{"formula": "zinc-blende AsGa", "sg": "F-43m", "case": "defect pair of the As vacancy and S incorporated on the As sublattice", "xc": "DFT-HSE06", "remark": "S_As–v_As(-1) can rearrange into a lower defect; the host may rearrange around S_As–v_As(-1); S_As–v_As can rearrange into a lower defect", "total magnetization for charge state q = -1 [μ_B]": 1}
{"formula": "GaInO4Zn", "sg": "P2/m", "case": "defect pair of the Ga vacancy and Hf incorporated on the In sublattice, modeled as an ordered alloy", "xc": "DFT-HSE06", "remark": "the host may rearrange around Hf_In–v_Ga(+1); Hf_In–v_Ga can rearrange into a lower defect", "total magnetization for charge state q = +1 [μ_B]": 1}
{"formula": "HfO2", "sg": "Pca21", "case": "La on Hf's site next to Zr on Hf's site", "xc": "DFT-HSE06", "remark": "the host may rearrange around La_Hf–Zr_Hf(+2); another spin is within 0.1 eV", "total magnetization for charge state q = +2 [μ_B]": 3}
{"formula": "w-AlN", "case": "defect pair of Y incorporated on the Al sublattice and C incorporated on the N sublattice", "xc": "DFT-HSE06", "total magnetization for charge state q = +3 [μ_B]": 0, "total magnetization for charge state q = 0 [μ_B]": 1, "total magnetization for charge state q = -1 [μ_B]": 0}